First-principles data

crystal, space group, functional, result
Pd6AuIn5, Immm, PET-MAD-S 1.6 (machine-learned potential), volume of the unit cell 413.5 Å³; number of atoms in the cell 24
orthorhombic intermetallic UNi3Pt2, Imm2, GGA-PBEsol, unit-cell volume (12 atoms) 173.7 Å³; volume per atom 14.48 Å³
MgPd5Sn, P4/mmm, PET-OMat-S (machine-learned potential), unit-cell volume 121.8 Å³; number of atoms in the cell 7
orthorhombic intermetallic AgCuSn2, Pmma, RPBE, volume of the conventional unit cell 179.7 Å³; number of formula units Z 2
orthorhombic Cs8Rb2KNaAs4, Imm2, GGA-PBEsol, cell volume 1360 Å³; number of formula units Z 2
monoclinic NaAsTeSe, Cc, r²SCAN, cell volume V (Z = 4) 469.1 Å³
tetragonal ordered BeS0.5Se0.5, I-42d, r²SCAN, unit cell volume 252.8 Å³; number of atoms in the cell 16
PbZn4S5, I-4m2, MS0, conventional cell volume 445.5 Å³; number of formula units Z 2